First-principles data

PBEsol+DMFT at 600 K with a fixed double counting run on MoCoSi (Pnma) finished: share of the density of states projected onto magnetic ions at the poorer gap edge in dynamical mean-field theory (0 if there is no gap or a wide band sets it) = 0.00 %
r2SCAN+DMFT at 600 K with a fixed double counting run on IrFeMg (Imma, #74) finished: share of the density of states projected onto magnetic ions at the poorer gap edge in dynamical mean-field theory (0 if there is no gap or a wide band sets it) = 0.00 %
PBEsol+DMFT at 600 K with a fixed double counting run on Co₅TiSc₄ (P4/mmm, #123) finished: share of the density of states projected onto magnetic ions at the poorer gap edge in dynamical mean-field theory (0 if there is no gap or a wide band sets it) = 0.00 %
r2SCAN+DMFT at 600 K with a fixed double counting run on ScNbV4In2 (P4/mmm), double counting: fixed, bands: r2scan, kelvin: 600 finished: share of the density of states projected onto magnetic ions at the poorer gap edge in dynamical mean-field theory (0 if there is no gap or a wide band sets it) = 0.00 %
r2SCAN+DMFT at 600 K with a fixed double counting run on Mn₁₁Si₉N₂₀ (I-4, #82), double counting: fixed, bands: r2scan, kelvin: 600 finished: share of the density of states projected onto magnetic ions at the poorer gap edge in dynamical mean-field theory (0 if there is no gap or a wide band sets it) = 0.00 %, mean persistent Mn moment (DMFT) = 4.22 Bohr magnetons
r2SCAN+DMFT at 600 K with a fixed double counting run on WCo3 (P-6m2) finished: share of the density of states projected onto magnetic ions at the poorer gap edge in dynamical mean-field theory (0 if there is no gap or a wide band sets it) = 0.00 %
r2SCAN+DMFT at 600 K with a fixed double counting run on VMo2MnB8 (R3m), double counting: fixed, bands: r2scan, kelvin: 600 finished: share of the density of states projected onto magnetic ions at the poorer gap edge in dynamical mean-field theory (0 if there is no gap or a wide band sets it) = 0.00 %
r2SCAN+DMFT at 600 K with J = 0.9 eV and a fixed double counting run on VMn₂Ge (Fm-3m, #225), j: 0.9, double counting: fixed, bands: r2scan, kelvin: 600 finished: share of the density of states projected onto magnetic ions at the poorer gap edge in dynamical mean-field theory (0 if there is no gap or a wide band sets it) = 0.00 %
r2SCAN+DMFT at 600 K with a fixed double counting run on Co2Ni6Cu2H5 (R-3m) finished: share of the density of states projected onto magnetic ions at the poorer gap edge in dynamical mean-field theory (0 if there is no gap or a wide band sets it) = 0.00 %
PBEsol+DMFT at 600 K with a fixed double counting run on Ni5Pd2Cu (P4/mmm), double counting: fixed, bands: pbesol, kelvin: 600 finished: share of the density of states projected onto magnetic ions at the poorer gap edge in dynamical mean-field theory (0 if there is no gap or a wide band sets it) = 0.00 %
r2SCAN+DMFT at 600 K run on Cu₂Bi₂YO₄Se₂ (I4/mmm, #139), double counting: following, kelvin: 600 finished: share of the density of states projected onto magnetic ions at the poorer gap edge in dynamical mean-field theory (0 if there is no gap or a wide band sets it) = 0.00 %
r2SCAN+DMFT at 600 K with U = 4.2 eV run on Sr3Ru2O7 (I4/mmm), u: 4.2, double counting: following, bands: r2scan, kelvin: 600 finished: share of the density of states projected onto magnetic ions at the poorer gap edge in dynamical mean-field theory (0 if there is no gap or a wide band sets it) = 0.00 %